First-principles data

When YAuZn3 (space group Cmcm) is calculated with r2SCAN, the elastic constant C44 is 37.0 GPa, the elastic constant C55 is 2.0 GPa and the elastic constant C66 is 37.6 GPa.

We ran r2SCAN on diindium trisulfide (space group Cmc21) (remark: signs depend on the cell's orientation) and found that its second-order NLO tensor element d33 is 7.84 pm/V, its second-order NLO tensor element d32 is -7.02 pm/V and its second-order NLO tensor element d31 is -0.56 pm/V.

When Sc2Zn6Si3 (space group P-62m) is calculated with r2SCAN, the average interband ε₂ between 800 and 2500 nm is 27.

We ran HISS on Sb2AsS2 (space group C2/m) and found that its theoretical largest Eg near the Fermi energy is 0.858 eV and its theoretical E_gap (HOMO-LUMO) is 0.858 eV.

When CaAlGe (space group P-6m2) is calculated with r2SCAN, the volume-specific absorption cross-section σ_abs/V of a small sphere in H₂O (400–700 nm) is 14 μm²/μm³ and the volume-specific absorption cross-section σ_abs/V of a small sphere in H₂O (700–1350 nm) is 10 μm²/μm³.

We ran r2SCAN on Mn3PtN (space group P-4m2) and found that its density of electronic states g(E) within roughly 0.4 eV on either side of the Fermi level is 0.424 states/eV per atom, its G_VRH is 77.07 GPa, its Young's modulus (Voigt–Reuss–Hill average) is 194.4 GPa, its second-order elastic constant C11 is 254.4 GPa, its second-order elastic constant C12 is 67.11 GPa and its second-order elastic constant C13 is 81.23 GPa.

We ran r2SCAN+rVV10 on Ag2HgSnBr6 (space group R3) and found that its formation energy per atom is -0.55 eV atom⁻¹.

We ran r2SCAN+rVV10 shifted to the HSE06 gap on C14H16F3NO2 (space group P-1) and found that its lowest photon energy with direct absorption coefficient α_dir ≥ 1 μm⁻¹ is 5.42 eV, its theoretical E_onset − Eg is 0.08 eV, its lowest photon energy with direct absorption coefficient α_dir ≥ 10 μm⁻¹ is 5.43 eV, its 589 nm absorption coefficient due to k-conserving transitions is 0.00 per μm and its ideal solar cell efficiency η (thickness L = 0.5 μm, direct absorption) is 0.0 %.